{"compound": "GaAlB2N4", "space_group": "Cm, #8", "method": "PBEsol", "unit cell volume (16 atoms) [Å³]": 132.4, "volume per atom [Å³]": 8.275}
{"compound": "HfZnIn2", "space_group": "C2/m, #12", "method": "r2SCAN", "unit cell volume (Z = 2) [Å³]": 157.6}
{"compound": "Sc5Ag4Au", "space_group": "P4/mmm", "method": "r2SCAN", "unit cell volume (10 atoms) [Å³]": 198.1}
{"compound": "C3S2Cl4", "space_group": "P-1, #2", "method": "vdW-DF2", "unit cell volume [Å³]": 416.5, "number of atoms in the cell": 18}
{"compound": "ScWGe2", "space_group": "Pbam, #55", "method": "r2SCAN", "unit cell volume [Å³]": 829.0, "number of formula units Z": 12}
{"compound": "Pd2AgAuZn", "space_group": "Cmcm, #63", "method": "HSE06", "unit cell volume (Z = 4) [Å³]": 313.7}
{"compound": "InSn16(BF4)7F28", "space_group": "Cm, #8", "method": "r2SCAN+rVV10", "unit cell volume (160 atoms) [Å³]": 2443}
{"compound": "Na6CTe", "space_group": "R-3m, #166", "method": "PET-OMat-S (machine-learned potential)", "unit cell volume (hexagonal axes) [Å³]": 680.1, "number of atoms in the cell": 24}
{"compound": "La2Pd2In", "space_group": "P4/mbm, #127", "method": "MACE-MPA-0 (machine-learned potential)", "unit cell volume [Å³]": 253.2, "number of formula units Z": 2, "volume per atom [Å³]": 25.32}
{"compound": "Rb3OI", "space_group": "Pm-3m, #221", "method": "r2SCAN", "unit cell volume (Z = 1) [Å³]": 173.4, "volume per atom [Å³]": 34.68}
{"compound": "FeNi15Zn4", "space_group": "P4/mmm, #123", "method": "r2SCAN", "unit cell volume (Z = 1) [Å³]": 219.4}
{"compound": "LaRhH3", "space_group": "Pm-3m, #221", "method": "r2SCAN", "unit cell volume [Å³]": 54.35, "number of atoms in the cell": 5, "volume per atom [Å³]": 10.87}